Computed values

## Zr8Ru3Zn (P4/mmm)
DFT-r2SCAN results
net magnetic moment: 0.00 μB per formula unit

## HfTiFe2 (Fm-3m)
DFT-r2SCAN results
net magnetic moment: 0.00 μB per formula unit

## CsNa2CoF5 (P4/mbm)
PBE+U results
remark: another spin order may be lower
net magnetic moment: 3.00 μB per formula unit

## Sr2ZrMnO6 (P4/mmm)
SCAN results
remark: not the ground state
net magnetic moment: 3.04 μB per formula unit

## Sr3ZnRu2O9 (P-3m1)
DFT-r2SCAN results
net magnetic moment: 0.00 μB per formula unit

## TiMo2C2 (P-3m1)
DFT-PBEsol results
net magnetic moment: 0.00 μB per formula unit

## tritin tetroxide (Sn3O4) (Pccn)
DFT-r2SCAN results
net magnetic moment: 0.00 μB per formula unit

## Li9Mn10O20 (P1)
r²SCAN+U results
net magnetic moment: 0.00 μB per formula unit

## Sr3Co2O6 (I4/mmm)
BEEF-vdW results
remark: another spin order may be lower
net magnetic moment: 5.20 μB per formula unit

## dicalcium manganate (Ca2MnO4) (Cmce)
r²SCAN+U results
net magnetic moment: 0.00 μB per formula unit

## vanadium diselenide (VSe2) (P4_2/mnm)
PBEsol+SOC results
net magnetic moment: 0.23 μB per formula unit

## La5PtCu2 (I4/mcm)
DFT-r2SCAN results
net magnetic moment: 1.89 μB per formula unit

## Sr2InO3Br (P4/nmm)
r²SCAN+rVV10 results
net magnetic moment: 0.00 μB per formula unit

## SrSn2Se4 (Cmc2_1)
DFT-PBE results
net magnetic moment: 0.00 μB per formula unit

## Sn4Sb3 (R-3m)
rev-vdW-DF2 results
net magnetic moment: 0.00 μB per formula unit

## Ag2Ga2TeSe3 (C2)
r²SCAN+rVV10 results
net magnetic moment: 0.00 μB per formula unit

## RbNa2ScF6 (R3c)
DFT-r2SCAN results
net magnetic moment: 0.00 μB per formula unit

## SrCl2·2H2O (C2/c)
r²SCAN+D3 results
net magnetic moment: 0.00 μB per formula unit

## Rb2PuBr4F2 (C2/m)
r²SCAN+rVV10 results
net magnetic moment: 4.00 μB per formula unit

## In4Se5S (Imm2)
DFT-r2SCAN results
net magnetic moment: 0.00 μB per formula unit

## IrSi3 (P63/mmc)
DFT-r2SCAN results
net magnetic moment: 0.00 μB per formula unit

## V5RuFe4 (P4/mmm)
MS-B86bl results
remark: doubtful
net magnetic moment: 3.54 μB per formula unit

## Ti3SnO (Cmcm)
DFT-r2SCAN results
net magnetic moment: 0.00 μB per formula unit

## Ni5AlTe2 (I4/mmm)
r²SCAN+rVV10 results
net magnetic moment: 0.00 μB per formula unit

## CeAuGe (P63mc)
DFT (LDA) results
remark: other calculations of this phase find no net moment
net magnetic moment: 0.97 μB per formula unit

## MgVCo4Ga2 (P4/mmm)
DFT-PBEsol results
remark: another spin order may be lower
net magnetic moment: 0.99 μB per formula unit

## MoSBr (F-43m)
r²SCAN+D4 results
net magnetic moment: 0.00 μB per formula unit

## Ru2Rh3Ag3 (Pmm2)
DFT-r2SCAN results
remark: another spin order may be lower
net magnetic moment: 4.93 μB per formula unit

## osmium digermanide (OsGe2) (C2/m)
DFT-r2SCAN results
net magnetic moment: 0.00 μB per formula unit

## M-YTaO4 (C2/c)
r²SCANh results
net magnetic moment: 0.00 μB per formula unit

## KIrO4 (I4_1/a)
DFT-r2SCAN results
net magnetic moment: 0.00 μB per formula unit

## CsTlHfO3 (P4/nmm)
DFT-HSE06 results
net magnetic moment: 0.00 μB per formula unit